DFT (r2SCAN) predicts that Ga_{In} (site 1 of 4) in a sheet of In4 S1 Se3 (dopant: Ga, 6.25%) has an electron affinity (EA) of 4.3 eV.

HSE06+D3(BJ) predicts that an atomically thin sheet of Cl6 Mg1 V2 in C2/m (2-layer stack) (remark: not the ground state) has a surface electron affinity (EA) of 2.3 eV.

DFT (r2SCAN) gives a H8 O8 Sn1 Sr2(001) slab in P21/c (terminated by a half layer of O4H2 over 2 H, from the bulk band edges) a surface electron affinity (EA) of 1.8 eV.

hybrid DFT (HSE06) gives an orthorhombic perovskite BiInO3(100) slab in Pna21 (terminated by O over O and Bi, from the bulk band edges) a surface electron affinity (EA) of 2.7 eV.

hybrid DFT (HSE06) predicts that the (110) surface of GeSiS4 in I-4 (ending in half a plane of Ge over S, from the bulk band edges) has a surface electron affinity (EA) of 3.6 eV.

DFT (r2SCAN) gives a F6 Rh1 Sr1(11-20) slab in R-3m (7.2 Å thick) a surface electron affinity (EA) of 7.2 eV.

DFT (r2SCAN) predicts that a Cu2 Nb1 Nd1 O8 Sr2(116) slab in I4/mcm (terminated by a half layer of O over 2 O, from the bulk band edges) (remark: 4f levels left out) has a surface electron affinity (EA) of 4.9 eV.

DFT (r2SCAN) predicts that the (10-1) surface of InAl3N4 in Cm (ending in N over 2 Al, N and InAlN2, from the bulk band edges) has a surface electron affinity (EA) of 3.5 eV.